{"compound": "Sc5RhPt4", "space_group": "P4/mmm", "method": "r2SCAN meta-GGA", "average atomic basin volume of scandium from Bader analysis [Å³]": 10.1, "average atomic basin volume of rhodium from Bader analysis [Å³]": 23.6, "average atomic basin volume of platinum from Bader analysis [Å³]": 25.2}